Simulation summary

r²SCAN+rVV10 predicts that tetragonal K1 Os1 P1 (space group P4/nmm, no. 129) has a spontaneous magnetization of 0.018 T and a spin polarization at the Fermi level of 31 %.
r²SCAN gives L12 TiCo₃ a compression modulus of 201 GPa.
r²SCAN+rVV10 gives a film of Cu3Au-type HfIr₃(100) on cubic CaS(100), fit 2 (remark: this method failed a lab check: work of separation) a work of interfacial separation of 1.80 J m⁻².
revTPSS predicts that Sn2GeSi (space group P-4m2) (-0.5% biaxial strain in the (001) plane) has a volume of 27.9 Å³/atom.
r²SCAN+rVV10 predicts that BaAg2SiSe3S (space group P1) has a volume of 25.0 Å³/atom.
LDA gives hexagonal Cs1 Sc1 Te2 (space group P6₃/mmc, no. 194) (lattice parameters set to RbScTe₂ values) a theoretical smallest direct gap of 1.343 eV.
r²SCAN with HSE06 band edges gives the point defect Li_Sr in trigonal O6 Sn1 Sr1 Te1 (space group P312, no. 149) (in the growth limit that most favours this defect) (remark: further charges may be stable) a charge-state +1 formation energy (EF at the VB maximum) of 2.98 eV, a charge-state 0 formation energy (EF at the VB maximum) of 2.89 eV and a charge-state -1 formation energy (EF at the VB maximum) of 4.32 eV.
r²SCAN with HSE06 band edges gives the point defect F_Te in monoclinic Cu2 Hg1 S2 Si1 Te2 (space group C2, no. 5) (in the growth limit that most favours this defect) (remark: further charges may be stable) a charge-state +1 formation energy (EF at the VB maximum) of 0.55 eV and a charge-state -1 formation energy (EF at the VB maximum) of 1.87 eV.